First-principles data

monoclinic Ba₃In₃Sn (space group C2/m) by r2SCAN => unit cell volume (28 atoms) 1062 Å³
LaNbO4 (space group P21/c) by HSE06 => unit cell volume 328.3 Å³, number of formula units Z 4
trigonal Ge₇Si₃Sn₂ (space group P3m1) by r²SCAN+SOC => unit cell volume (12 atoms) 287.6 Å³, volume per atom 23.97 Å³
orthorhombic CuNi₄Se₅ (space group Pmmn) by r²SCAN+rVV10 => unit cell volume 662.8 Å³, number of atoms in the cell 40, volume per atom 16.57 Å³
orthorhombic RbSb (space group P2₁2₁2₁) by PBEsol => unit cell volume (Z = 8) 668.9 Å³
monoclinic Al₂GaLi₃O₆ (space group C2/m) by r²SCAN+D3(BJ)-ATM => unit cell volume (24 atoms) 196.5 Å³
PdSe (space group P63/mmc) by r2SCAN => unit cell volume (Z = 2) 73.69 Å³
trigonal CrO₆OsTl (space group P312) by r2SCAN => unit cell volume 107.3 Å³, number of formula units Z 1, volume per atom 11.92 Å³
orthorhombic AsCd₃I₃ (space group Cmc2₁) by r²SCAN+rVV10 => unit cell volume (Z = 4) 1030 Å³, volume per atom 36.80 Å³
chalcopyrite CuGaS₂ by r²SCAN+D3(BJ)-ATM => unit cell volume (16 atoms) 294.1 Å³
trigonal CdSe₃Zn₂ (space group P31m) by PBEsol => unit cell volume (Z = 2) 290.0 Å³, volume per atom 24.17 Å³
tetragonal AlLi₃N₂ (space group I4̄2d) by r2SCAN => unit cell volume (24 atoms) 210.5 Å³
NaMgCl3 (space group R-3) by r²SCAN+rVV10 => unit cell volume (hexagonal axes) 669.3 Å³, number of formula units Z 6
Na2MoO3(SeO3) (space group P213) by r2SCAN => unit cell volume (Z = 4) 580.0 Å³
tetragonal HgPb₃Te₄ (space group P4/mmm) by SCAN => unit cell volume 261.5 Å³, number of atoms in the cell 8, volume per atom 32.69 Å³
tetragonal PPtRh₄Sc (space group P4/mmm) by r2SCAN => unit cell volume (7 atoms) 102.8 Å³